We ran MACE-MPA-0 (machine-learned potential) on ZnAl2GeO6 in I4/m and found that its volume of the unit cell is 230.3 Å³, its number of formula units Z is 2 and its volume per atom is 11.52 Å³. When Ag2HgGeSe4 in I-42m is calculated with r2SCAN, the unit cell volume is 425.6 Å³ and the number of atoms in the cell is 16. When Er2Zn(SO4)2(TeO3)2 in P-1 is calculated with r2SCAN, the cell volume is 280.3 Å³ and the number of atoms in the cell is 21. We ran r2SCAN on body-centered cubic niobium and found that its volume of the unit cell is 36.57 Å³ and its number of atoms in the cell is 2. When RuIrS4 in P21/c is calculated with PBEsol, the unit cell volume is 177.3 Å³, the number of atoms in the cell is 12 and the volume per atom is 14.77 Å³. When Sr2Ca2GeTe2 in Fdd2 is calculated with r2SCAN+rVV10, the unit cell volume (Z = 8) is 1762 Å³ and the volume per atom is 31.47 Å³. When AuAg in R-3m is calculated with SevenNet-0 (machine-learned potential), the volume of the unit cell (hexagonal axes) is 108.4 Å³ and the number of formula units Z is 3. When GeCSi6 in P-42m is calculated with PBEsol, the volume of the conventional unit cell (Z = 1) is 140.0 Å³ and the volume per atom is 17.50 Å³.